{"compound": "BaCu₈P₄", "space_group": "I4/m, tetragonal", "system": "element: P", "method": "r²SCAN", "average P 2p3/2 screening shift [eV]": -0.02}